DFT results

When I4/mmm Sr4P2O(001) on I4/mmm Ca4P2O(001) is calculated with r²SCAN+rVV10 with HSE06 band edges, the hole barrier from the film into the substrate is -0.0920 eV and the electron barrier from the substrate into the film is -0.223 eV.